{"compound": "KFeSe2", "space_group": "C2/c", "method": "r²SCAN", "cell volume [Å³]": 449.9, "number of formula units Z": 4, "volume per atom [Å³]": 28.12}
{"compound": "orthorhombic GeO2", "space_group": "Pna2_1, No. 33", "method": "r²SCAN", "cell volume [Å³]": 185.0, "number of atoms in the cell": 12}
{"compound": "orthorhombic CaB4", "space_group": "Pnma, No. 62", "method": "vdW-DF2", "conventional cell volume (20 atoms) [Å³]": 201.4, "volume per atom [Å³]": 10.07}
{"compound": "tetragonal MnGaGe", "space_group": "P4/nmm, No. 129", "method": "vdW-DF", "unit cell volume (Z = 2) [Å³]": 100.1, "volume per atom [Å³]": 16.68}
{"compound": "monoclinic Li5TaS5", "space_group": "C2/m, No. 12", "method": "LAK", "volume of the conventional unit cell [Å³]": 409.5, "number of formula units Z": 2, "volume per atom [Å³]": 18.61}
{"compound": "Heusler Co2ZrAl", "method": "r²SCAN", "unit cell volume (Z = 4) [Å³]": 224.8}
{"compound": "2H-CuGaO2", "space_group": "P6_3/mmc, No. 194", "method": "SevenNet-l3i5 (machine-learned potential)", "volume of the unit cell (8 atoms) [Å³]": 90.80}
{"compound": "orthorhombic V2IrGa", "space_group": "Immm, No. 71", "method": "r²SCAN", "unit cell volume (8 atoms) [Å³]": 109.4}
{"compound": "monoclinic CdInGaSe2Te2", "space_group": "C2, No. 5", "method": "HSEsol", "cell volume V (14 atoms) [Å³]": 422.3}
{"compound": "Pb2Sb2O4ICl", "space_group": "Amm2", "method": "MACE-MPA-0 (machine-learned potential)", "cell volume V [Å³]": 430.6, "number of atoms in the cell": 20, "volume per atom [Å³]": 21.53}
{"compound": "orthorhombic GdCoSn", "space_group": "Pnma, No. 62", "method": "GGA-PBE", "unit-cell volume (Z = 4) [Å³]": 245.5}
{"compound": "Cu2MnSiSe4", "space_group": "Pmn21", "method": "r²SCAN+rVV10", "volume of the conventional unit cell (16 atoms) [Å³]": 342.4}
{"compound": "orthorhombic In4Al2P5As", "space_group": "Pmm2, No. 25", "method": "GGA-PBEsol", "unit cell volume [Å³]": 288.2, "number of formula units Z": 1, "volume per atom [Å³]": 24.02}
{"compound": "tetragonal CdIn2GeN4", "space_group": "I-42m, No. 121", "method": "MACE-MPA-0+D3(BJ) (machine-learned potential)", "conventional cell volume (16 atoms) [Å³]": 230.8, "volume per atom [Å³]": 14.42}
{"compound": "rhombohedral Mn3CuN", "space_group": "R-3m, No. 166", "method": "GGA-PBEsol", "remark": "not the ground state", "unit cell volume (hexagonal axes, 15 atoms) [Å³]": 154.7, "volume per atom [Å³]": 10.31}
{"compound": "monoclinic V2W2BC3", "space_group": "Cm, No. 8", "method": "GGA-PBEsol", "cell volume [Å³]": 149.7, "number of atoms in the cell": 16}